Simulation summary

Compound & Space group & System & Method & Remark & Result & experiment \\
\hline
TlCsO2 & R3m & - & SOGGA & - & effective mass of electrons 0.30 m_0 & - \\
ZnAgAuHf & F-43m & - & PBEsol & - & softest optical mode frequency at q = 0 (negative if unstable) 101.4 1/cm & - \\
Zr4YO9 & P1 & - & r²SCAN shifted to the HSE06 gap & - & static refractive index n(0) 2.51; optical dielectric constant 6.31; refractive index at a wavelength of 589 nm 2.02; double refraction at long wavelengths 0.551; optical anisotropy Δn (589 nm) 0.273; lowest photon energy with direct absorption coefficient α_dir ≥ 1 μm⁻¹ 1.08 eV & - \\
InMg2Sr6 & Fmmm & - & r2SCAN & - & shear modulus μ 11.7 GPa; E 28.7 GPa; Poisson ratio 0.23; calculated density 3.00 g cm⁻³; hydrostatic bulk modulus 17.7 GPa; A_U 0.77 & - \\
Ni3Co & P4/mmm & - & r2SCAN & - & μ_0M 1.10 T; spin polarisation at the Fermi level -75 % & Co0.25Ni0.75 (alloy, fcc, Fm-3m): saturation moment per atom 0.876 μB (298 K) \\
Y2MnRu5B2 & P4/mbm & - & r2SCAN & - & theoretical E_gap 0.00 eV & - \\
W2O11P2 & Pnma & lithium interstitial (Li_i), growth conditions giving the lowest defect formation energy & r²SCAN with HSE06 band edges & further charges may be stable & ΔH_f (E_F = E_VBM + E_g/2) -1.05 eV & - \\
Ag3Pd2La & P6/mmm & - & r2SCAN & - & lanthanum 5d density of states at the Fermi energy per eV per lanthanum atom 0.64; lanthanum 4f density of states at the Fermi energy per eV per lanthanum atom 0.048; palladium 4d density of states at the Fermi energy per eV per palladium atom 0.095; silver 4d density of states at the Fermi energy per eV per silver atom 0.042 & - \\
non-crystalline Si–H (56 at.% Si and 44 at.% H, ρ = 1.968 g/cm³) & - & - & r²SCAN+rVV10 & a learned potential made the glass & E 65.313 GPa; mean coordination number ⟨r⟩ 3.992; bond length averaged over all bonds 2.326 Å; formation energy per atom 0.185 eV per atom; hydrostatic pressure 3.776 GPa & - \\
Ni2Ca3Ge2 & Pbcm & - & r2SCAN & - & electronic density of states at the Fermi level N(E_F) 0.36 per eV per atom & - \\
Zr2Ir3Sn2 & R3m & 119Sn Mössbauer spectrum & r2SCAN & - & mean isomer shift δ with respect to CaSnO3 or SnO2 1.35 mm/s & - \\
gadolinium metaborate & C2/c & absolute temperature 600 K & r2SCAN & - & lattice thermal conductivity 2.8 W/m·K; phonon thermal conductivity of the isotopically pure crystal 2.8 W/m·K; lattice thermal conductivity κ_L for 100 nm grains 2.7 W/m·K; thermal diffusivity α (lattice only) 0.81 mm²/s; volumetric heat capacity at constant volume 3.43 MJ/(m³ K); anharmonic linewidth/frequency (heat-capacity-weighted, %) 4.8 & - \\
PtCoO2(0001) (R-3m)/Bi12SiO20(100) (I23) stack & - & - & r²SCAN+rVV10 with HSE06 band edges & this method failed a lab check: a barrier's change between two metals on one substrate & φ_Bp 1.68 eV & - \\
SnRhS & P21/c & p-type conduction & r²SCAN + SOC & The undoped crystal's own electrons and holes change the coefficient by 10 μV/K or more up to 10¹⁸ per cm³ at 300 K, up to 10¹⁹ at 600 K and up to 10²⁰ at 900 K, and the second set's often at heavier doping and lower temperature too. Those values hang on the gap, and on giving electrons and holes the same relaxation time. r2SCAN usually makes a gap too narrow. HSE06 gives these bands a gap of 0.53 eV & thermoelectric power at 900 K and a carrier density of 1e+18 cm⁻³ 137 uV/K; thermoelectric power at 900 K and a carrier density of 1e+19 cm⁻³ 148 uV/K; thermoelectric power at 900 K and a carrier density of 1e+20 cm⁻³ 200 uV/K; thermoelectric power at 900 K and a carrier density of 1e+21 cm⁻³ 113 uV/K & - \\
AlGaBaS4 & P4/nbm & p-type conduction & r²SCAN + SOC & - & thermoelectric power at 900 K and a carrier density of 1e+18 cm⁻³ 746 uV/K; thermoelectric power at 900 K and a carrier density of 1e+19 cm⁻³ 547 uV/K; thermoelectric power at 900 K and a carrier density of 1e+20 cm⁻³ 350 uV/K; thermoelectric power at 900 K and a carrier density of 1e+21 cm⁻³ 163 uV/K & - \\
HfMgN2 & R-3m & temperature: 300, carriers: holes, doping: 19 & strained cells' stresses (r²SCAN+rVV10) & - & P-wave modulus M as provided to AMSET 403 GPa & - \\
Cr2Y2C3 & C2/m & - & r2SCAN & - & per-atom electron population of the occupied Y(4d) states 2.0; per-atom electron population of the occupied Cr(3d) states 5.0; normalized first moment of the occupied Cr 3d projected density of states about E_F -2.76 eV; per-atom electron population of the occupied C(2p) states 3.2; normalized first moment of the occupied C 2p projected density of states about E_F -3.59 eV & - \\
MnNaKSe3 & P-1 & - & r²SCAN+rVV10 & - & average volume per atom 25.7 Å³ per atom & - \\
C2H6BiN9OS & P-1 & p-type conduction & r²SCAN + SOC & - & thermoelectric power at 600 K and a carrier density of 1e+18 cm⁻³ 708 uV/K; thermoelectric power at 600 K and a carrier density of 1e+19 cm⁻³ 510 uV/K; thermoelectric power at 600 K and a carrier density of 1e+20 cm⁻³ 311 uV/K; thermoelectric power at 600 K and a carrier density of 1e+21 cm⁻³ 111 uV/K & - \\
In3Pt4PdBa2 & P-4m2 & - & r2SCAN & - & barium 5d density of states at the Fermi energy per eV per barium atom 0.40; palladium 4d density of states at the Fermi energy per eV per palladium atom 0.39; platinum 5d density of states at the Fermi energy per eV per platinum atom 0.26; indium 5s density of states at the Fermi energy per eV per indium atom 0.086; indium 5p density of states at the Fermi energy per eV per indium atom 0.48 & - \\
Cu2C5NH4SCl & Pc & - & r2SCAN & - & optical dielectric constant 4.22; lattice contribution to the permittivity ε_latt 1.47; RI 2.06; optical birefringence 0.369; below-bandgap Fresnel reflectance 0.119; electronic polarizability 21.4 Å³ per formula unit & - \\
V4CaO9 & P4/n & - & r²SCAN+U & the magnetic order is undecided & largest local moment 0.70 μ_B; μ_0M 0.00 T; energetic preference for ferromagnetism over the lowest-lying alternative ordering -3 meV per magnetic atom & - \\
AgSbF6(110) (Ia-3) covered by La4O4Se3(110) (Amm2) & - & - & r²SCAN+rVV10 & - & interfacial work of separation 1.11 J/m²; shortest film–substrate distance 1.88 Å; interfacial dipole -0.73 eV & - \\
Bi2FeInO6 & R3 & - & r²SCAN+U & - & nearest-neighbour Fe–O distance 1.98 Å; nearest-neighbour In–O distance 2.11 Å; nearest-neighbour Bi–O distance 2.25 Å & - \\
Zn4B6O12Se & I-43m & - & r2SCAN & - & 4ph scattering rate Γ_4ph normalised by the total rate for heat-carrying modes at 300 K (BTE with r2SCAN force constants) 5.2 % & - \\
CaBi2HfO6 & R3 & - & r²SCAN shifted to the HSE06 gap + SOC & - & lowest photon energy with direct absorption coefficient α_dir ≥ 1 μm⁻¹ 3.75 eV; theoretical excess of the optical onset over the energy gap 0.05 eV; lowest photon energy with direct absorption coefficient α_dir ≥ 10 μm⁻¹ 3.84 eV; 589 nm absorption coefficient due to k-conserving transitions 0.00 per μm; limiting efficiency of a 0.5-micrometre-thick solar cell based on the direct absorption spectrum 0.4 % & - \\
La6Co2Rh & P-31m & - & r²SCAN+rVV10 & - & elastic constant C11 44.8 GPa; elastic constant C12 20.1 GPa; elastic constant C13 11.4 GPa; elastic constant C33 23.7 GPa; elastic constant C44 3.3 GPa; elastic constant C15 3.3 GPa & - \\
Ca3Ge5 & P-62m & - & r2SCAN & - & worst-axis ρ_0λ 35.8 ×10⁻¹⁶ Ω m² & - \\
Al0.1875Ga0.8125N/In0.1875Al0.4375Ga0.375N on Al0.1875Ga0.8125N(10−10) & - & - & HSE06 + SOC & - & electron barrier from the first layer into the second layer -0.251 eV; theoretical band gap E_g of the first layer 3.62 eV; theoretical band gap E_g of the second layer 3.33 eV & - \\
Rb2SiTe2S & P-1 & - & r²SCAN+rVV10 & - & Si-site V_zz -2.29 ×10²¹ V/m²; η_Q(Si) 0.93; S-site V_zz -13.1 ×10²¹ V/m²; η_Q(S) 0.50; magnitude of e²qQ/h at the S site 22.0 MHz; highest NQR transition frequency for S 11.5 MHz & - \\
Bi4PdRh3Ba2 & P-4m2 & - & r²SCAN+rVV10 & - & wavelength of the reflectance dip 440 nm; R_min at the reflectivity dip 31 % & - \\
Np2PaNa3N6 & C2/m & - & r2SCAN & - & effective density of states in the valence band at 300 K 2.8e+20 per cm³; E(VB) − E(VB−1) in the spin channel of the valence-band maximum 0.01 eV; separation of the valence-band edges of the two spin channels 0.39 eV & - \\